DFT results

GaAl3Sb2As2 (Pmn21) by r2SCAN+rVV10 => calculated direct gap E_g^dir 0.91 eV
orthorhombic Ti2CaO4 (Pnma, No. 62) by DFT-HSE06 => calculated direct gap E_g^dir 2.30 eV
orthorhombic RuCl2F (Immm, No. 71) by DFT-HSE06 => calculated direct gap E_g^dir 1.89 eV
trigonal GaHgLiF6 (P-31c, No. 163) by DFT-HSE06 => calculated direct gap E_g^dir 4.75 eV, calculated band-gap energy (incl. SOC) 4.63 eV, calculated min. direct gap (incl. SOC) 4.63 eV
monoclinic Be2MgSe3 (Cc, No. 9) by DFT-r2SCAN => calculated direct gap E_g^dir 3.45 eV
hexagonal W2SeS3 (P-6m2, No. 187) by HSE06+D3 => calculated direct gap E_g^dir 1.71 eV, calculated band-gap energy (incl. SOC) 1.20 eV, ρ 8.70 g/cm³, energy above the convex hull of competing phases 9 meV per atom
lorandite (TlAsS2), geometry optimized at the r²SCAN+rVV10 level by DFT-HSE06 => calculated direct gap E_g^dir 2.39 eV [experiment: band gap = 1.8 eV (lorandite)]
monoclinic UYTl2S4 (P2/m, No. 10) by DFT-HSE06 => calculated direct gap E_g^dir 0.99 eV
Ba3Sn2P4 (C2/c) by DFT-HSE06 => calculated direct gap E_g^dir 0.46 eV, calculated band-gap energy (incl. SOC) 0.44 eV, calculated min. direct gap (incl. SOC) 0.46 eV
LiTmSiO4 (Pnma) by DFT-HSE06 (remark: 4f levels left out) => calculated direct gap E_g^dir 6.73 eV
Cs4NaPu3O12 (Im-3m) by DFT-r2SCAN => calculated direct gap E_g^dir 0.70 eV, calculated band-gap energy (incl. SOC) 0.51 eV
monoclinic TiSc2Cs2Se6 (C2/m, No. 12) by r2SCAN+rVV10 => calculated direct gap E_g^dir 1.04 eV
hexagonal Y3AsTe3 (P6_3/m, No. 176) by DFT-HSE06 => calculated direct gap E_g^dir 0.57 eV, calculated band-gap energy (incl. SOC) 0.43 eV, calculated min. direct gap (incl. SOC) 0.43 eV
monoclinic Mn3K2Br8 (C2/m, No. 12) by DFT-HSE06 => calculated direct gap E_g^dir 4.64 eV
trigonal ZrGa2ZnN4 (P3m1, No. 156) by DFT-r2SCAN => calculated direct gap E_g^dir 2.46 eV
tetragonal TcCs2I5Br (I4mm, No. 107) by r2SCAN+rVV10 => calculated direct gap E_g^dir 1.14 eV, calculated band-gap energy (incl. SOC) 1.00 eV
monoclinic CrBiSr2O6 (C2/m, No. 12) by DFT-HSE06 => calculated direct gap E_g^dir 2.01 eV, calculated band-gap energy (incl. SOC) 1.97 eV
monoclinic BaO4 (C2/c, No. 15) by DFT-HSE06 => calculated direct gap E_g^dir 0.27 eV
monoclinic Tl3I2Cl (C2/c, No. 15) by r2SCAN+rVV10 => calculated direct gap E_g^dir 2.33 eV, calculated band-gap energy (incl. SOC) 2.03 eV
monoclinic Al3AcEuO7 (P2_1, No. 4) by DFT-HSE06 => calculated direct gap E_g^dir 1.97 eV
tetragonal BeCu2SiS4 (I-42m, No. 121) by DFT-HSE06 => calculated direct gap E_g^dir 2.85 eV
trigonal GdCeO2S (P3m1, No. 156) by DFT-HSE06 => calculated direct gap E_g^dir 2.79 eV
LaTiTeO6 (P-31c) by DFT-HSE06 => calculated direct gap E_g^dir 0.99 eV
AlMo4Se8 (F-43m) by DFT-r2SCAN => calculated direct gap E_g^dir 0.32 eV